## Sm-Ni-Ga compound Sm3Ni6Ga2 (space group Im-3m)
r2SCAN results
mean Sm Bader volume: 19.6 Å3
mean Ni Bader volume: 14.1 Å3
mean Ga Bader volume: 16.8 Å3

## GdPo (space group P-6m2)
r2SCAN+rVV10 results
net spin moment: 3.98 μB per atom

## GaCrF3 (gallium chromium fluoride) (space group P-1)
r2SCAN+U+rVV10 shifted to the HSE06 gap results
zero-frequency electronic refractive index: 2.19
optical dielectric constant: 4.82
long-wavelength birefringence: 0.989
direct-transition absorption onset at α = 1 × 10⁴ cm⁻¹: 2.16 eV
computed onset–gap separation (E_onset − E_gap): 0.20 eV
direct-transition absorption onset at α = 10 × 10⁴ cm⁻¹: 2.16 eV

## BeCu2SiTeSe3 (space group P1)
PET-MAD-S 1.6 (machine-learned potential) results
min. optical phonon freq. at Γ (imag. as negative): 59.88 cm^-1